DFT results

compound; space group; method; result
Y-Sc-In-Al compound YScInAl; P4mm, No. 99; r2SCAN meta-GGA; "real relative permittivity (n² − k²) at 633 nm -0.96; ε2 at 633 nm 25"
francium thallium arsenide Fr2TlAs; Amm2, No. 38; r2SCAN+rVV10; "mh* (∥ a) 1.9 m₀; b-axis hole mass mh,b 2.0 m₀; hole effective mass along the c axis 3.0 m₀"